{"compound": "Sr₂Ti₆O₁₁N₂", "space_group": "Cm, #8", "method": "DFT (r2SCAN)", "electron effective mass [m_e]": 2.30}
{"compound": "AlVO₃", "space_group": "P2₁/m, #11", "method": "r²SCAN+U", "electron effective mass [m_e]": 6.30}
{"compound": "Ag₃RuO₄", "space_group": "P4₁22, #91", "method": "DFT (r2SCAN)", "electron effective mass [m_e]": 1.80}
{"compound": "RbGeI₃ (rubidium germanium iodide)", "space_group": "P2₁2₁2₁, #19", "method": "r²SCAN+rVV10", "electron effective mass [m_e]": 0.54}
{"compound": "SnPtO₄", "space_group": "Cmmm, #65", "method": "hybrid DFT (HSE06)", "electron effective mass [m_e]": 0.29}
{"compound": "C12H13N3O3", "space_group": "P-1", "method": "r²SCAN+rVV10", "electron effective mass [m_e]": 22.00}
{"compound": "NaAgMoO4", "space_group": "Pnma", "method": "DFT (r2SCAN)", "electron effective mass [m_e]": 0.88}
{"compound": "tetragonal copper chromite", "space_group": "I4₁/amd, #141", "method": "r²SCAN+U", "electron effective mass [m_e]": 4.80}
{"compound": "Ba₈AuP₅", "space_group": "I-4, #82", "method": "r²SCAN+rVV10", "electron effective mass [m_e]": 1.30}
{"compound": "Cs₃LiMoWO₈", "space_group": "P3m1, #156", "method": "rSCAN", "electron effective mass [m_e]": 2.66}
{"compound": "IBr₃", "space_group": "P-1, #2", "system": "P = 1 GPa", "method": "DFT-LDA", "remark": "doubtful", "electron effective mass [m_e]": 0.34}
{"compound": "PaOTeI", "space_group": "R3m, #160", "method": "r²SCAN+rVV10", "electron effective mass [m_e]": 2.90}
{"compound": "MnInSnCl5", "space_group": "C2/c", "method": "r²SCAN+U+rVV10", "electron effective mass [m_e]": 1.10}
{"compound": "ZrSnPtS₆", "space_group": "P3m1, #156", "system": "-0.5% biaxial strain parallel to (0001)", "method": "r²SCAN+D3(BJ)", "electron effective mass [m_e]": 0.59}
{"compound": "RbK₄Br₅", "space_group": "I4/mmm, #139", "method": "r²SCAN+rVV10", "electron effective mass [m_e]": 0.39}
{"compound": "NaLuMo₂O₈", "space_group": "I-4, #82", "method": "DFT (r2SCAN)", "electron effective mass [m_e]": 2.20}
{"compound": "C₁₂H₂₂B₁₂Cl₁₂N₄", "space_group": "P-1, #2", "method": "r²SCAN+rVV10", "electron effective mass [m_e]": 1.10}
{"compound": "rippite (KNbSi₂O₇)", "method": "DFT (r2SCAN)", "electron effective mass [m_e]": 1.60}
{"compound": "RbNaWS₄", "space_group": "P2₁/m, #11", "method": "r²SCAN+rVV10", "electron effective mass [m_e]": 1.10}
{"compound": "Rb3CeEr2S6", "space_group": "C2/m", "method": "r²SCAN+rVV10", "electron effective mass [m_e]": 0.70}
{"compound": "TlPbAlF₆", "space_group": "Imma, #74", "method": "DFT (r2SCAN)", "electron effective mass [m_e]": 0.87}
{"compound": "Rb₃AcNp₂Te₆", "space_group": "C2/m, #12", "method": "r²SCAN+rVV10", "electron effective mass [m_e]": 0.55}
{"compound": "RbKSeO3", "space_group": "P-3m1", "method": "DFT (r2SCAN)", "electron effective mass [m_e]": 1.60}
{"compound": "YTeO₃(NO₃)", "space_group": "Cmce, #64", "method": "r²SCAN+rVV10", "electron effective mass [m_e]": 11.00}
{"compound": "ScPbIO₆", "space_group": "P312, #149", "method": "DFT (r2SCAN)", "electron effective mass [m_e]": 0.75}
{"compound": "Cd3PbSeTe3", "space_group": "P3m1", "method": "DFT (PBEsol)", "electron effective mass [m_e]": 0.32}
{"compound": "AlB₃N₃P", "space_group": "Cm, #8", "method": "DFT (r2SCAN)", "electron effective mass [m_e]": 0.73}
{"compound": "Sr2ScPO6", "space_group": "Fm-3m", "method": "TASK", "electron effective mass [m_e]": 1.17}
{"compound": "Rb2MgHgF6", "space_group": "Fm-3m", "method": "DFT (r2SCAN)", "electron effective mass [m_e]": 0.65}
{"compound": "SrAlGaS₂Se₂", "space_group": "Ama2, #40", "method": "DFT (r2SCAN)", "electron effective mass [m_e]": 0.54}
{"compound": "MnAlW₂O₈", "space_group": "P-1, #2", "method": "r²SCAN+U", "electron effective mass [m_e]": 8.20}
{"compound": "BeZnS₂", "space_group": "Cm, #8", "method": "BEEF-vdW", "remark": "doubtful", "electron effective mass [m_e]": 0.43}